crystal; symmetry; method; result
Ir₂P; Fm3̄m; MACE-MPA-0 (machine-learned potential); formation energy -0.41 eV/atom
wurtzite ZnS; P6₃mc; AM05; lowest Γ-point phonon frequency excluding acoustic modes (imaginary reported as negative) 70.53 1/cm